Calculated properties

[DFT-HSE06] HfZrTi2N4 (P4mm), (110) surface, 6.6 Å film: vacuum work function = 2.23 eV
[DFT-HSE06] Mo4Rh5Zn (P4/mmm), (110) surface, 3.9 Å film: vacuum work function = 4.47 eV
[DFT-r2SCAN] CaAg3In (I4mm, tetragonal), (1 0 0) surface plane, 6.2 Å film: vacuum work function = 3.39 eV
[DFT-r2SCAN] La3Pt4 (R-3, rhombohedral), (10-11) surface plane, top layer La, then Pt and Pt: vacuum work function = 2.84 eV
[DFT (LDA)] MgCo4Ge6 (I-42m, tetragonal), (0 0 1) surface plane, 12.9 Å film: vacuum work function = 4.90 eV
[DFT-r2SCAN] GdCu4In (F-43m), (110) surface, ending in GdCu2In over 2 Cu: vacuum work function = 3.71 eV
[DFT-r2SCAN] Y5Ir3 (P63/mcm, hexagonal), (0001) surface plane, top layer a half layer of Y, then Y3Ir3: vacuum work function = 2.90 eV
[DFT-r2SCAN] In3Se4 (C2/m, monoclinic), (1 1 0) surface plane, 3.8 Å film (remark: doubtful: a missing or small moment may come from starting with too little spin, or none): vacuum work function = 4.94 eV
[DFT-r2SCAN] CaLaSn (I4/mmm, tetragonal), (1 0 1) surface plane, top layer a half layer of Ca, then La: vacuum work function = 2.56 eV
[DFT-r2SCAN] ZrAgZn (P63/mmc), (10-12) surface: vacuum work function = 4.02 eV
[DFT-r2SCAN] TiCrAs (P-62m, hexagonal), (10-11) surface plane: vacuum work function = 3.56 eV
[DFT-PBEsol] NbRh (Pmma, orthorhombic), (1 1 0) surface plane, 7.8 Å film: vacuum work function = 4.12 eV
[r2SCAN+D3(BJ)] Hf6NO (R-3, rhombohedral), (11-20) surface plane, 11.0 Å film: vacuum work function = 3.38 eV
[DFT-r2SCAN] half-Heusler YPdSb, (1 0 0) surface plane, top layer a half layer of Pd, then YSb: vacuum work function = 3.49 eV
[DFT-r2SCAN] Er2Fe2Si2C (C2/m, monoclinic), (2 0 -1) surface plane, top layer ErSi, then Fe: vacuum work function = 3.27 eV
[DFT-r2SCAN] Hf5MnSb3 (P63/mcm, hexagonal), (10-10) surface plane: vacuum work function = 4.30 eV
[DFT-r2SCAN] Gd2CBr (P63/mmc, hexagonal), (0001) surface plane, top layer Gd, then C: vacuum work function = 3.60 eV
[DFT-r2SCAN] Zr2Al3 (Fdd2), (120) surface: vacuum work function = 4.26 eV
[DFT-HSE06] TaCu2 (P6/mmm), (11-20) surface, 4.2 Å film: vacuum work function = 4.61 eV
[DFT-r2SCAN] Rh3ZnGa2 (P4/mmm), (103) surface: vacuum work function = 4.75 eV
[DFT-HSE06] ordered Hf0.5Ti1.5Mn (P4/mmm, tetragonal), (1 1 0) surface plane, 8.5 Å film (remark: doubtful: a missing or small moment may come from starting with too little spin, or none): vacuum work function = 4.24 eV
[DFT-r2SCAN] TiW2Re (Immm, orthorhombic), (0 1 0) surface plane: vacuum work function = 4.67 eV
[DFT-r2SCAN] WPt2Ni (I4/mmm, tetragonal), (1 0 0) surface plane, 7.6 Å film: vacuum work function = 5.44 eV
[HISS] MgRhSb (F-43m, cubic), (1 1 0) surface plane, 13.1 Å film: vacuum work function = 4.22 eV
[DFT-r2SCAN] A15 V3Ir (Pm-3n, cubic), (1 1 1) surface plane, top layer a half layer of Ir, then 3 V: vacuum work function = 4.05 eV
[DFT-r2SCAN] YCoGe2 (Cmcm, orthorhombic), (1 1 0) surface plane, no spin: vacuum work function = 3.45 eV
[DFT-r2SCAN] L12 Pt3Ga (Pm-3m, cubic), (1 1 1) surface plane: vacuum work function = 5.06 eV
[DFT-PBEsol] La3CoGa3Ge2 (P-62m, hexagonal), (10-10) surface plane, 18.6 Å film: vacuum work function = 2.83 eV
[DFT-r2SCAN] CoBe5 (F-43m), (100) surface, ending in half a plane of Be over 2 Be: vacuum work function = 4.85 eV
[DFT-r2SCAN] GdNiSb2 (P4/nmm, tetragonal), (1 0 0) surface plane, top layer GdNiSb2, then GdNiSb2: vacuum work function = 4.04 eV
[DFT-r2SCAN] Li2AgSn (F-43m, cubic), (1 1 1) surface plane, top layer Li, then Ag: vacuum work function = 2.87 eV
[r2SCAN+rVV10] InIr3Te2S3 (P212121, orthorhombic), (0 1 1) surface plane: vacuum work function = 4.62 eV